First-principles data

With DFT (r2SCAN), we obtain for Mn2C [Pbcn] (remark: metallic, and in good metals electrons carry most of the heat) a bulk over shear modulus of 1.68, a longitudinal sound speed of 6.58 km/s, a transverse sound speed of 3.79 km/s, a mean sound speed of 4.21 km/s, a Debye temperature of 572 K and a minimum lattice thermal conductivity of 1.6 W/(m K).
Calculations on Sc2MgGaN [P4/mmm] with DFT (r2SCAN) (remark: metallic, and in good metals electrons carry most of the heat) yield a bulk over shear modulus of 1.19, a longitudinal sound speed of 7.55 km/s, a transverse sound speed of 4.76 km/s, a mean sound speed of 5.23 km/s, a Debye temperature of 617 K and a minimum lattice thermal conductivity of 1.5 W/(m K).
With DFT (r2SCAN), we obtain for Sr2IrCuGa4 [Amm2] (remark: metallic, and in good metals electrons carry most of the heat) a bulk over shear modulus of 1.94, a longitudinal sound speed of 3.87 km/s, a transverse sound speed of 2.14 km/s, a mean sound speed of 2.39 km/s, a Debye temperature of 257 K and a minimum lattice thermal conductivity of 0.60 W/(m K).
With r2SCAN+rVV10, we obtain for C4H12Si [Pnma] a bulk over shear modulus of 1.61, a longitudinal sound speed of 3.52 km/s, a transverse sound speed of 2.05 km/s, a mean sound speed of 2.27 km/s, a Debye temperature of 324 K and a minimum lattice thermal conductivity of 0.97 W/(m K).